DFT results

Co2Pd (No. 139)
functional: LDA
volume of the unit cell (Z = 2): 69.33 Å³